r²SCAN predicts that Li4NH (I41/a) has a unit cell volume (Z = 4) of 228.1 Å³.